GGA-PBE gives Mg2RhH6 (space group Fm-3m) a conventional cell volume of 289.4 Å³, a number of formula units Z of 4 and a volume per atom of 8.040 Å³.